Simulation summary

Calculations on orthorhombic GaSm$_{4}$SbS$_{9}$ [#41] with OFR2 yield a cell volume V (120 atoms) of 2684 Å³ and a volume per atom of 22.37 Å³.

Calculations on Ca6SnSiO2 [Pmma] with DFT (PBEsol) yield a cell volume V of 422.0 Å³ and a number of atoms in the cell of 20.

Calculations on orthorhombic Pb$_{4}$Mo$_{3}$Y$_{2}$ [#71] with DFT (r2SCAN) yield a cell volume V of 877.7 Å³ and a number of formula units Z of 4.

Calculations on monoclinic Sc$_{4}$N$_{2}$Se$_{3}$ [#12] with SevenNet-0 (machine-learned potential) yield a cell volume V (18 atoms) of 346.6 Å³.